First-principles data

B3 ZnO was studied in PBEsol, where its calculated smallest direct gap equals 0.579 eV. In the lab, ZnO (F-43m) shows a band gap of 3.27 eV (zinc blende).